Q: What does DFT (r2SCAN) give for orthorhombic SrLa₃Ru (Cmmm, no. 65)?
A: The net magnetization is 0.00 μ_B/atom.